DFT results

Compound & Symmetry & Method & Result \\
\hline
TiMo & Cmmm, No. 65 & PET-OMat-S (machine-learned potential) & cell volume V 63.78 Å³; number of atoms in the cell 4 \\
Ti₃V₅O₁₆ & Cm, No. 8 & r2SCAN+U & cell volume V (48 atoms) 525.6 Å³ \\